r2SCAN with spin–orbit coupling gives hole transport in MgC₂S₂O₆F₆ (R3̄) (remark: The holes are so heavy that they may hop rather than move in bands, which the calculation assumes) a Seebeck coefficient at 300 K (doping 1e+18 per cm³) of 858 μV/K, a Seebeck coefficient at 300 K (doping 1e+19 per cm³) of 660 μV/K, a Seebeck coefficient at 300 K (doping 1e+20 per cm³) of 461 μV/K and a Seebeck coefficient at 300 K (doping 1e+21 per cm³) of 261 μV/K.
r2SCAN with spin–orbit coupling predicts that hole transport in beta-AlF₃ (remark: The holes are so heavy that they may hop rather than move in bands, which the calculation assumes) has a Seebeck coefficient at 300 K (doping 1e+18 per cm³) of 733 μV/K, a Seebeck coefficient at 300 K (doping 1e+19 per cm³) of 535 μV/K, a Seebeck coefficient at 300 K (doping 1e+20 per cm³) of 340 μV/K and a Seebeck coefficient at 300 K (doping 1e+21 per cm³) of 165 μV/K.
HSE06 with spin–orbit coupling predicts that holes in TiFe4Si3 (P4/mmm) has a Seebeck coefficient at 300 K (doping 1e+18 per cm³) of 487 μV/K, a Seebeck coefficient at 300 K (doping 1e+19 per cm³) of 298 μV/K and a Seebeck coefficient at 300 K (doping 1e+20 per cm³) of 141 μV/K.
r2SCAN with spin–orbit coupling gives electrons in BaAgTeF (P4/nmm) a Seebeck coefficient at 300 K (doping 1e+18 per cm³) of -347 μV/K, a Seebeck coefficient at 300 K (doping 1e+19 per cm³) of -164 μV/K and a Seebeck coefficient at 300 K (doping 1e+20 per cm³) of -62 μV/K.
r2SCAN with spin–orbit coupling predicts that CB electrons in YCl₃ (C2/m) has a Seebeck coefficient at 300 K (doping 1e+18 per cm³) of -634 μV/K, a Seebeck coefficient at 300 K (doping 1e+19 per cm³) of -438 μV/K, a Seebeck coefficient at 300 K (doping 1e+20 per cm³) of -252 μV/K and a Seebeck coefficient at 300 K (doping 1e+21 per cm³) of -96 μV/K.
HSE06 with spin–orbit coupling gives electrons in AgIO4 (I41/a) a Seebeck coefficient at 300 K (doping 1e+18 per cm³) of -372 μV/K, a Seebeck coefficient at 300 K (doping 1e+19 per cm³) of -184 μV/K and a Seebeck coefficient at 300 K (doping 1e+20 per cm³) of -54 μV/K.
r2SCAN with spin–orbit coupling predicts that holes in Li2ZnSn (Fm-3m) (remark: The undoped crystal's own electrons and holes change the coefficient by 10 μV/K or more up to 10²¹ per cm³ at 300 K, up to 10²¹ at 600 K and up to 10²¹ at 900 K, and the second set's often at heavier doping and lower temperature too. Those values hang on the overlap, and on giving electrons and holes the same relaxation time. r2SCAN can close a real gap. HSE06 gives these bands no gap) has a Seebeck coefficient at 300 K (doping 1e+18 per cm³) of 2 μV/K, a Seebeck coefficient at 300 K (doping 1e+19 per cm³) of 2 μV/K, a Seebeck coefficient at 300 K (doping 1e+20 per cm³) of 3 μV/K and a Seebeck coefficient at 300 K (doping 1e+21 per cm³) of 3 μV/K.
HSE06 with spin–orbit coupling gives electrons in YIn3S6 (P21/m) a Seebeck coefficient at 300 K (doping 1e+18 per cm³) of -291 μV/K, a Seebeck coefficient at 300 K (doping 1e+19 per cm³) of -123 μV/K and a Seebeck coefficient at 300 K (doping 1e+20 per cm³) of -62 μV/K.
r2SCAN with spin–orbit coupling predicts that hole transport in LuVO₄ (Cmcm) has a Seebeck coefficient at 300 K (doping 1e+18 per cm³) of 726 μV/K, a Seebeck coefficient at 300 K (doping 1e+19 per cm³) of 528 μV/K, a Seebeck coefficient at 300 K (doping 1e+20 per cm³) of 332 μV/K and a Seebeck coefficient at 300 K (doping 1e+21 per cm³) of 152 μV/K.
HSE06 with spin–orbit coupling predicts that hole transport in K₃SiF₇ (P4/mbm) (remark: The holes are so heavy that they may hop rather than move in bands, which the calculation assumes) has a Seebeck coefficient at 300 K (doping 1e+18 per cm³) of 854 μV/K, a Seebeck coefficient at 300 K (doping 1e+19 per cm³) of 656 μV/K, a Seebeck coefficient at 300 K (doping 1e+20 per cm³) of 458 μV/K and a Seebeck coefficient at 300 K (doping 1e+21 per cm³) of 258 μV/K.
HSE06 with spin–orbit coupling gives CB electrons in cryolite-type K₃YF₆ (P2₁/c) a Seebeck coefficient at 300 K (doping 1e+18 per cm³) of -422 μV/K, a Seebeck coefficient at 300 K (doping 1e+19 per cm³) of -230 μV/K and a Seebeck coefficient at 300 K (doping 1e+20 per cm³) of -78 μV/K.
HSE06 with spin–orbit coupling predicts that holes in M-Nb2O5 (I4/mmm) (remark: The holes are so heavy that they may hop rather than move in bands, which the calculation assumes) has a Seebeck coefficient at 300 K (doping 1e+18 per cm³) of 740 μV/K, a Seebeck coefficient at 300 K (doping 1e+19 per cm³) of 542 μV/K, a Seebeck coefficient at 300 K (doping 1e+20 per cm³) of 345 μV/K and a Seebeck coefficient at 300 K (doping 1e+21 per cm³) of 160 μV/K.
HSE06 with spin–orbit coupling gives electrons in BiInO3 (R3c) a Seebeck coefficient at 300 K (doping 1e+18 per cm³) of -623 μV/K, a Seebeck coefficient at 300 K (doping 1e+19 per cm³) of -425 μV/K, a Seebeck coefficient at 300 K (doping 1e+20 per cm³) of -234 μV/K and a Seebeck coefficient at 300 K (doping 1e+21 per cm³) of -91 μV/K.
HSE06 with spin–orbit coupling gives hole transport in Zn(N₃)₂ (C2) a Seebeck coefficient at 300 K (doping 1e+18 per cm³) of 587 μV/K, a Seebeck coefficient at 300 K (doping 1e+19 per cm³) of 390 μV/K, a Seebeck coefficient at 300 K (doping 1e+20 per cm³) of 204 μV/K and a Seebeck coefficient at 300 K (doping 1e+21 per cm³) of 82 μV/K.
r2SCAN with spin–orbit coupling predicts that CB electrons in full-Heusler Fe₂NbAl (Fm3̄m) (remark: The undoped crystal's own electrons and holes change the coefficient by 10 μV/K or more up to 10¹⁹ per cm³ at 600 K and up to 10²⁰ at 900 K, and the second set's often at heavier doping and lower temperature too. Those values, of which some even have their sign reversed, hang on the gap, and on giving electrons and holes the same relaxation time) has a Seebeck coefficient at 300 K (doping 1e+18 per cm³) of -508 μV/K, a Seebeck coefficient at 300 K (doping 1e+19 per cm³) of -324 μV/K, a Seebeck coefficient at 300 K (doping 1e+20 per cm³) of -208 μV/K and a Seebeck coefficient at 300 K (doping 1e+21 per cm³) of -135 μV/K.
r2SCAN with spin–orbit coupling gives hole transport in MgHg₂S₃ (Cmc2₁) (remark: The undoped crystal's own electrons and holes change the coefficient by 10 μV/K or more up to 10¹⁸ per cm³ at 900 K, and the second set's often at heavier doping and lower temperature too. Those values hang on the gap, and on giving electrons and holes the same relaxation time. r2SCAN usually makes a gap too narrow. HSE06 gives these bands a gap of 1.74 eV) a Seebeck coefficient at 300 K (doping 1e+18 per cm³) of 566 μV/K, a Seebeck coefficient at 300 K (doping 1e+19 per cm³) of 371 μV/K, a Seebeck coefficient at 300 K (doping 1e+20 per cm³) of 195 μV/K and a Seebeck coefficient at 300 K (doping 1e+21 per cm³) of 73 μV/K.
r2SCAN with spin–orbit coupling gives CB electrons in Ba₃TeS₂ (P3̄m1) a Seebeck coefficient at 300 K (doping 1e+18 per cm³) of -500 μV/K, a Seebeck coefficient at 300 K (doping 1e+19 per cm³) of -304 μV/K, a Seebeck coefficient at 300 K (doping 1e+20 per cm³) of -128 μV/K and a Seebeck coefficient at 300 K (doping 1e+21 per cm³) of -31 μV/K.
HSE06 with spin–orbit coupling gives CB electrons in K₂TiF₆ (P6₃mc) (remark: The electrons are so heavy that they may hop rather than move in bands, which the calculation assumes) a Seebeck coefficient at 300 K (doping 1e+18 per cm³) of -910 μV/K, a Seebeck coefficient at 300 K (doping 1e+19 per cm³) of -711 μV/K, a Seebeck coefficient at 300 K (doping 1e+20 per cm³) of -513 μV/K and a Seebeck coefficient at 300 K (doping 1e+21 per cm³) of -313 μV/K.
r2SCAN with spin–orbit coupling predicts that hole transport in TlNbOBr₄ (C2) has a Seebeck coefficient at 300 K (doping 1e+18 per cm³) of 469 μV/K, a Seebeck coefficient at 300 K (doping 1e+19 per cm³) of 275 μV/K, a Seebeck coefficient at 300 K (doping 1e+20 per cm³) of 113 μV/K and a Seebeck coefficient at 300 K (doping 1e+21 per cm³) of 47 μV/K.
r2SCAN with spin–orbit coupling predicts that electrons in PbS3 (P21/m) (remark: The undoped crystal's own electrons and holes change the coefficient by 10 μV/K or more up to 10¹⁸ per cm³ at 600 K and up to 10¹⁹ at 900 K, and the second set's often at heavier doping and lower temperature too. Those values hang on the gap, and on giving electrons and holes the same relaxation time. r2SCAN usually makes a gap too narrow. HSE06 gives these bands a gap of 0.60 eV) has a Seebeck coefficient at 300 K (doping 1e+18 per cm³) of -396 μV/K, a Seebeck coefficient at 300 K (doping 1e+19 per cm³) of -210 μV/K, a Seebeck coefficient at 300 K (doping 1e+20 per cm³) of -83 μV/K and a Seebeck coefficient at 300 K (doping 1e+21 per cm³) of -20 μV/K.
r2SCAN with spin–orbit coupling gives hole transport in Ba₂SrO₃ (Fddd) a Seebeck coefficient at 300 K (doping 1e+18 per cm³) of 728 μV/K, a Seebeck coefficient at 300 K (doping 1e+19 per cm³) of 530 μV/K, a Seebeck coefficient at 300 K (doping 1e+20 per cm³) of 332 μV/K and a Seebeck coefficient at 300 K (doping 1e+21 per cm³) of 134 μV/K.
HSE06 with spin–orbit coupling gives CB electrons in Ge₃TeSe₂ (P3m1) a Seebeck coefficient at 300 K (doping 1e+18 per cm³) of -422 μV/K, a Seebeck coefficient at 300 K (doping 1e+19 per cm³) of -227 μV/K, a Seebeck coefficient at 300 K (doping 1e+20 per cm³) of -71 μV/K and a Seebeck coefficient at 300 K (doping 1e+21 per cm³) of -36 μV/K.
r2SCAN with spin–orbit coupling predicts that CB electrons in C₁₀H₂₆O₆P₂Sn (P1̄) has a Seebeck coefficient at 300 K (doping 1e+18 per cm³) of -663 μV/K, a Seebeck coefficient at 300 K (doping 1e+19 per cm³) of -465 μV/K, a Seebeck coefficient at 300 K (doping 1e+20 per cm³) of -273 μV/K and a Seebeck coefficient at 300 K (doping 1e+21 per cm³) of -95 μV/K.
HSE06 with spin–orbit coupling gives electrons in Ca3Lu4O9 (R3) a Seebeck coefficient at 300 K (doping 1e+18 per cm³) of -381 μV/K, a Seebeck coefficient at 300 K (doping 1e+19 per cm³) of -193 μV/K and a Seebeck coefficient at 300 K (doping 1e+20 per cm³) of -59 μV/K.